Computed values

Ni2GaGe3 (nickel gallium germanide) (P-4m2) by DFT (r2SCAN) -> total magnetic moment per formula unit 0.00 μB
In2 O7 Si2 (C2/m) by r²SCAN+rVV10 -> total magnetic moment 0.00 μB per formula unit
ZnTi2Te4 (zinc titanium telluride) (Fd-3m) by DFT (r2SCAN) -> net magnetic moment 2.00 μB per formula unit
CsTmO2 (cesium thulium oxide) (R-3m) by LDA (VWN) (remark: other calculations of this phase find no net moment) -> magnetic moment 2.0 μB/formula unit